Computed values

r2SCAN+rVV10 run on PdCoO2(0001)/Si3Ge(210) [diamond structure (310)] junction finished: shortest distance across = 2.20 Å, interface dipole = -0.18 eV